Compound  Space group  Functional  Result
RhHf<sub>3</sub>  Cmcm  mBEEF  unit-cell volume (16 atoms) 306.6 Å³; volume per atom 19.16 Å³
InZr<sub>6</sub>C  R-3  PBEsol  unit cell volume (hexagonal axes) 486.4 Å³; number of atoms in the cell 24
CoScC<sub>2</sub>  P4/nmm  r2SCAN  volume of the unit cell (8 atoms) 79.92 Å³
ZnCdBaSb<sub>2</sub>  Pnma  HSE06+D3  volume of the conventional unit cell (Z = 4) 561.4 Å³; volume per atom 28.07 Å³
ZnSiO<sub>3</sub>  C2/m  MACE-MPA-0+D3(BJ) (machine-learned potential)  unit cell volume 205.3 Å³; number of formula units Z 4; volume per atom 10.26 Å³
In<sub>2</sub>LiKSb<sub>2</sub>  P3m1  r2SCAN  unit cell volume 188.1 Å³; number of formula units Z 1
AgCuZn4  P4/mmm  MACE-MPA-0 (machine-learned potential)  conventional cell volume 105.3 Å³; number of atoms in the cell 6
PdSe  P4<sub>2</sub>/m  PBE  conventional cell volume 327.9 Å³; number of formula units Z 8